Calculated properties

compound  symmetry  method  remark  conventional cell volume [Å³]  number of formula units Z  volume per atom [Å³]
Ni-Ag compound Ni₅Ag₃  Cmmm  DFT-HSE06  doubtful  228.9  2  14.31